GaPt₂Ta (Fm3̄m)
functional: GGA-PBEsol
DOS near E_F (about ±0.2 eV): 0.634 states/eV per atom
⟨v_F⟩: 5.191 10⁵ m/s